C$_{17}$H$_{14}$O$_{2}$ (Cc, #9) by r²SCAN+rVV10 => hole mass (along c) 2.6 m_e, hole mass (normal to the bc plane) 14 m_e, hole mass (along b) 42 m_e